Calculated properties

Hf2Zn3Al in Pmm2, #25 | r2SCAN | lightness (L*): 74 | CIELAB a* (+ red, − green): 2 | b* coordinate in CIELAB colour space: 3 | CIELAB chroma C*: 3
Hf3Ti7O20 in P2/c, #13 | HSE06, on the structure from HSEsol | high-frequency dielectric constant (HSE06): 5.32
Fe6GaSn in P-6m2, #187 | PBEsol+DMFT | max. long-lived d moment (PM state): 1.820 μ_B | highest instantaneous on-site magnetic moment of the d electrons: 2.352 μ_B
Cd5SeTe4 in R3m | r2SCAN | frequency of the lowest Γ-point optical mode (negative values denote imaginary frequencies): 21.28 cm⁻¹ | lattice thermal conductivity (κxx + κyy + κzz)/3 at 300 K: 4.387 W/(m K) | 300 K lattice thermal conductivity (LTC) transverse to the c axis: 4.431 W/(m K) | average κL at 300 K (isotopically pure): 4.447 W/(m K)
NiIn2GaO6 in P-6m2 | r2SCAN | maximum local magnetic moment: 0.81 μ_B | saturation magnetic polarisation Js: 0.00 T | energy by which FM order is favored over the best competing order: -62 meV per magnetic atom
zinc-blende cobaltous oxide | r2SCAN+U | max. phonon frequency: 563 cm⁻¹ | centroid of the phonon DOS: 324 cm⁻¹ | θD (from mean phonon frequency): 622 K | largest gap in the vibrational density of states (VDOS): 153 cm⁻¹ | energy of zero-point lattice vibrations: 60.3 meV per atom | specific heat at constant volume at 298 K: 0.528 J/(g K) [measured: CoO (Fm-3m): Debye temperature = 517 K (298 K, from elastic constants)]
SrPtSbO6 in P312, #149 | r2SCAN | DOS at EF: 0.56 per eV per atom
Y3Ir2Si in Pnma, #62 | r2SCAN | plasma energy ħω_p: 2.53 eV | Fermi velocity vF (rms): 2.78 ×10⁵ m/s | resistivity–mean free path product (ρλ): 22.8 ×10⁻¹⁶ Ω m² | minimum plasma energy ħω_p: 1.84 eV | largest intraband plasma frequency: 3.35 eV | product of resistivity and electron mean free path along the most favourable axis: 13.5 ×10⁻¹⁶ Ω m²
BaPtS2 in Cmcm, #63 | r2SCAN+rVV10 | shortest Pt–S bond length: 2.37 angstrom | shortest Ba–S bond length: 3.13 angstrom
Ta6Ru6SiTe23 in Cm, #8, (100)-oriented surface, slab: large | RPBE | RPBE Ead(CO): 0.16 eV
CoC4N2H4I2 in Cmmm, #65 | SOGGA11 | electronic density of states near the Fermi level (within about 0.4 eV): 0.180 states/eV per atom | spin polarization P close to the Fermi level: 56.15 % | maximum spin magnetic moment on a single atom: 0.857 μ_B
Mn3ZnB4 in Pmmm | PBEsol | density: 6.80 g/cc | decomposition energy ΔEd (compound minus competing phases): 84 meV per atom | density of states at the Fermi energy: 0.48 per eV per atom
BaSrSn4 in P2/m, #10 | r2SCAN | imaginary part of the dielectric constant due to interband transitions at 0.5 eV: 14 | imaginary part of the dielectric constant due to interband transitions at 0.75 eV: 10 | imaginary part of the dielectric constant due to interband transitions at 1 eV: 10 | imaginary part of the dielectric constant due to interband transitions at 1.25 eV: 10 | imaginary part of the dielectric constant due to interband transitions at 1.5 eV: 13 | imaginary part of the dielectric constant due to interband transitions at 2 eV: 20
Y2PdMn3In4 in P-4m2, #115 | HSE06 | theoretical energy gap: 0.00 eV
C12H10ClN3O4 in P-1, #2 | r2SCAN+rVV10 | EFG Vzz (Cl): 35.0 ×10²¹ V/m² | electric field gradient asymmetry η at the chlorine nucleus: 0.18 | magnitude of CQ(Cl): 69.1 MHz | max. NQR freq. (Cl): 34.8 MHz
Pt2S3Se, P substituting for S (site 3 of 3) in a sheet, 1 in 18 | PET-OMat-S (machine-learned potential) | substitution energy E_sub: 0.69 eV
YCuSi in P63/mmc, (10-10) surface, ending in 2 Y over CuSi and, on the other side, ending in CuSi over CuSi | r2SCAN | mean specific surface energy: 1.96 J/m2 | average isotropic surface stress (positive = tensile): 1.1 N/m
Sc2CuGeO5 in P3m1, #156 | BEEF-vdW | magnetic moment: 0.08 μB per atom
Sr4MnTi3O12 in Im-3m | r2SCAN+U | magnitude of CQ(Mn): 0.059 MHz | max. NQR freq. (Mn): 0.018 MHz | EFG Vzz (Ti): 2.93 ×10²¹ V/m² | electric field gradient asymmetry η at the titanium nucleus: 0.00 | magnitude of CQ(Ti): 17.5 MHz | max. NQR freq. (Ti): 3.74 MHz
interface between crystalline Zr3MoC4 and a-HfSiO4 | r2SCAN with HSE06 band edges (remark: a learned potential made the glass; doubtful) | barrier height ΦBp: 4.452 eV
cubic LaSb(100) contact to half-Heusler NbFeSb(110) | r2SCAN+rVV10 with HSE06 band edges (remark: this method failed a lab check: a barrier's change between two metals on one substrate) | barrier height ΦBn: 0.50 eV | barrier height ΦBp: 0.76 eV
HgCd2S3 in Cmc2_1, #36, S on the Hg site, in the growth environment that most promotes this defect | r2SCAN+rVV10 with HSE06 band edges (remark: further charges may be stable) | formation energy at the VBM for charge state +2: 1.03 eV | formation energy at the VBM for charge state +1: 1.18 eV | formation energy at the VBM for charge state 0: 1.83 eV | formation energy at the VBM for charge state -1: 3.31 eV | formation energy at the VBM for charge state -2: 4.76 eV
trigonal barium silicide in P-3m1, #164, (11-20)-oriented surface, 10.1 Å thick film | PBEsol | electronic density of states near the Fermi level (within about 0.2 eV): 0.327 states/eV per atom
CdHgZn2Te4 in Cm, #8, uniaxially strained by +1% along [100] | PBEsol | atomic volume: 31.1 Å³/atom
RbYTe2 in P6_3/mmc, #194 | r2SCAN+rVV10 | bulk modulus B0: 32 GPa
Bi4Ta2O11 in P-1, #2, conduction electrons | HSE06 + SOC | Seebeck coefficient α for a doping density of 1e+18/cm³ at 300 K: -620 uV/K | Seebeck coefficient α for a doping density of 1e+19/cm³ at 300 K: -423 uV/K | Seebeck coefficient α for a doping density of 1e+20/cm³ at 300 K: -232 uV/K | Seebeck coefficient α for a doping density of 1e+21/cm³ at 300 K: -71 uV/K
Ca6Sb2ON in Fm-3m | r2SCAN | average QTAIM atomic volume of Ca: 14.3 Å^3 | average QTAIM atomic volume of Sb: 50.9 Å^3 | average QTAIM atomic volume of O: 16.6 Å^3 | average QTAIM atomic volume of N: 18.8 Å^3
Sr3B6O11F2 in P2_1, #4, conduction electrons | HSE06 + SOC | Seebeck coefficient α for a doping density of 1e+18/cm³ at 600 K: -517 uV/K | Seebeck coefficient α for a doping density of 1e+19/cm³ at 600 K: -321 uV/K | Seebeck coefficient α for a doping density of 1e+20/cm³ at 600 K: -142 uV/K
BaCu2Al3 in P6/mmm, #191 | r2SCAN | ΔHf: -0.24 eV/atom
Zr3TeSe5 in P31m, #157 | r2SCAN (remark: doubtful: it includes the strain energy of another functional's geometry) | ΔHf: -1.50 eV/atom
ScTiPd2 in Fm-3m, #225 | r2SCAN | DOS at EF: 0.95 per eV per atom
Zr2SnSSe5 in Cm, #8 | M06-HF | theoretical Eg^dir: 5.391 eV